DFT results

Q: What does PBEsol+DMFT give for the Ti-Ni-Ru compound TiNiRu5 (space group P4/mmm)?
A: The calculated band gap is 0.00 eV.

Q: What does HSE06 hybrid DFT give for In24V7SbO56 (space group Fmm2)?
A: The calculated band gap is 2.85 eV.

Q: What does HSE06 hybrid DFT give for MgIn2TiO6 (space group R3)?
A: The calculated band gap is 4.34 eV.

Q: What does HSE06 hybrid DFT give for ZrI2 (space group P-1)?
A: The calculated band gap is 1.07 eV.
When ZrI2 (α (β-MoTe2 type), P21/m) is measured, the band gap is 0.1 eV (approximate, electrical).

Q: What does r2SCAN meta-GGA give for the Sc-Mg-In compound Sc3MgIn2 (space group C2/m)?
A: The calculated band gap is 0.00 eV.

Q: What does optPBE-vdW give for L10 NiFe (space group P4/mmm) (-3% uniaxial strain along [100])?
A: The calculated band gap is 0.00 eV.

Q: What does HSE06 hybrid DFT give for MgZnHg2SeTe3 (space group Pm)?
A: The calculated band gap is 0.93 eV.

Q: What does HSE06 hybrid DFT give for the scandium iron oxide Sc3FeO6 (space group Cmc21) (ferromagnetic)?
A: The calculated band gap is 3.89 eV.

Q: What does r2SCAN+U give for the actinium iron oxide Ac3FeO6 (space group Cmc21)?
A: The calculated band gap is 3.18 eV.

Task: estimate the HSE06 hybrid DFT result for Ti7Ge16WO48 (space group P1).
Answer: calculated band gap 1.61 eV

Q: What does HSE06 hybrid DFT give for SiC (space group P42/mnm) ((001)-plane biaxial strain: -1.6%)?
A: The calculated band gap is 3.02 eV.
Experimentally, unstrained SiC (hexagonal, P63mc) has a band gap of 3.26 eV.

Q: What does r2SCAN+rVV10 give for the copper gallium hafnium sulfide CuGaHfS3 (space group Cmcm)?
A: The calculated band gap is 0.91 eV.